Pb4SSe2Te (P-4m2) by MACE-MPA-0+D3(BJ) (machine-learned potential) (remark: doubtful: it relaxed to a cell whose proportions differ from the given one's by over 8%) => cell volume V 324.9 Å³, number of atoms in the cell 8, volume per atom 40.61 Å³
monoclinic ZrO2 (P21/c) by DFT-LDA => cell volume V (Z = 4) 135.9 Å³, volume per atom 11.32 Å³
Ti2NbSb (P4/mmm) by r2SCAN+SOC => cell volume V (4 atoms) 72.40 Å³
GaAl2As3 (Cc) by r2SCANh => cell volume V 545.3 Å³, number of formula units Z 4
AgCuGa2 (I-4m2) by GGA-PBEsol => cell volume V 120.0 Å³, number of atoms in the cell 8
AlBP₂ (P-4m2) by PBEsol+D3(BJ) => cell volume V 61.55 Å³, number of atoms in the cell 4
Ti₄RuFe₃ intermetallic (P4/mmm) by SevenNet-0 (machine-learned potential) => cell volume V 106.5 Å³, number of atoms in the cell 8
ScCo2Ge2 (Pbcm) by GGA-PBE => cell volume V (Z = 4) 282.6 Å³